With HSE06, we obtain for C on O's site in 2H-CuInO2 [P63/mmc] a (0/1-) acceptor level above the valence band of 1.09 eV and a (0/1-) acceptor level below the conduction band of 0.60 eV.

With r2SCAN, we obtain for hexagonal Ti<sub>4</sub>GaAlO<sub>2</sub> [P-6m2, hexagonal] an EFG V<sub>zz</sub> (Ga) of -13.3 ×10²¹ V/m², an EFG asymmetry parameter η at the Ga site of 0.00, a Ga quadrupolar coupling constant C<sub>Q</sub> (absolute value) of 55.2 MHz, a position of the highest-frequency peak in the gallium NQR spectrum of 27.6 MHz, an EFG V<sub>zz</sub> (Al) of -3.69 ×10²¹ V/m² and an EFG asymmetry parameter η at the Al site of 0.00.

Calculations on monoclinic CaGeSi [C2/m, monoclinic] with r2SCAN yield a ħω_p (intraband, unscreened) of 1.96 eV, a minimum Drude plasma frequency over polarization directions of 1.69 eV, an energy of the lowest-lying plasmon of 0.64 eV, an onset of interband transitions of 0.83 eV, an above-plasmon transparency window width of 0.19 eV and a solar absorptance of an opaque sample of 60 %.

With r2SCAN, we obtain for monoclinic Na<sub>3</sub>Sc<sub>2</sub>AlO<sub>6</sub> [C2/m, monoclinic] a mean Bader basin volume V<sub>Bader</sub> of Na of 7.8 Å³, a mean Bader basin volume V<sub>Bader</sub> of Sc of 8.2 Å³, a mean Bader basin volume V<sub>Bader</sub> of Al of 3.4 Å³ and a mean Bader basin volume V<sub>Bader</sub> of O of 14.6 Å³.